Simulation summary

Q: What does r²SCAN give for Sr2Ga2Al3 (C2/m)?
A: The unit cell volume (14 atoms) is 353.5 Å³.

Q: What does r²SCAN give for rhombohedral K4BiIn3O8 (R-3m, no. 166)?
A: The unit cell volume (hexagonal axes) is 731.5 Å³ and the number of formula units Z is 3.

Task: estimate the r²SCAN result for trigonal TaAlSi (P3212, no. 153).
Answer: unit cell volume 138.7 Å³, number of atoms in the cell 9 and volume per atom 15.41 Å³

Task: estimate the PBE result for orthorhombic TaPt (Pmma, no. 51).
Answer: unit cell volume (Z = 2) 66.00 Å³ and volume per atom 16.50 Å³

Q: What does PBE give for hexagonal BaCdMn2O6 (P-6m2, no. 187)?
A: The unit cell volume (Z = 1) is 130.9 Å³ and the volume per atom is 13.09 Å³.

Q: What does PBEsol give for hexagonal In2GaAlSe6 (P-6m2, no. 187)?
A: The unit cell volume is 242.9 Å³, the number of formula units Z is 1 and the volume per atom is 24.29 Å³.

Q: What does PET-OMat-S (machine-learned potential) give for hexagonal YAgO2 (P63/mmc, no. 194)?
A: The unit cell volume (Z = 2) is 134.3 Å³.

Q: What does r²SCAN+rVV10 give for Sc5Sb2 (Cmcm)?
A: The unit cell volume is 650.2 Å³ and the number of atoms in the cell is 28.